Calculations on TiVSi2C4 (Pm) with r2SCAN+rVV10 yield a cell volume V of 89.86 Å³, a number of atoms in the cell of 8 and a volume per atom of 11.23 Å³.
Calculations on NaNi34Zn23GaGe5 (Amm2) with r²SCAN yield a cell volume V (128 atoms) of 1496 Å³.
With r²SCAN, we obtain for NaSrHfSbO6 (F-43m) a cell volume V of 518.8 Å³ and a number of formula units Z of 4.
Calculations on cubic Laves phase CaPd2 with PBEsol yield a cell volume V (Z = 8) of 440.7 Å³.